* Al1 Gd1 Mg11 O36 Si11 (No. 6): r²SCAN volume of the conventional unit cell 501.6 Å³, number of formula units Z 1, volume per atom 8.360 Å³
* SrCaSn (F-43m): PBEsol volume of the unit cell 457.2 Å³, number of formula units Z 4
* Al2 La6 Ni1 (No. 71): r²SCAN volume of the conventional unit cell 1101 Å³, number of atoms in the cell 36
* D019 trititanium aluminide: r²SCAN-L unit cell volume 131.8 Å³, number of atoms in the cell 8
* Fe4PdPt3 (I4/mmm): PET-OMat-S (machine-learned potential) conventional cell volume 223.1 Å³, number of atoms in the cell 16
* Br6 Se1 Sn4 (No. 8): r²SCAN+rVV10 volume of the conventional unit cell (22 atoms) 665.9 Å³
* Cd5 Se4 Te1 (No. 82): bond-order (force field) cell volume V 574.4 Å³, number of formula units Z 2
* Ti3Mo2WSe12 (P-62m): GFN1-xTB (tight binding) (remark: doubtful: it relaxed to a cell whose proportions differ from the given one's by over 8%) cell volume (18 atoms) 349.8 Å³, volume per atom 19.43 Å³